Task: estimate the r²SCAN result for Rh7Ge [Fm-3m].
Answer: interband contribution to ε<sub>2</sub> at 3 eV 14 and interband contribution to ε<sub>2</sub> at 5 eV 6.1

Q: What does r²SCAN give for Ni<sub>3</sub>Mg<sub>9</sub>Ca [#12]?
A: The interband contribution to ε<sub>2</sub> at 3 eV is 7.0 and the interband contribution to ε<sub>2</sub> at 5 eV is 2.6.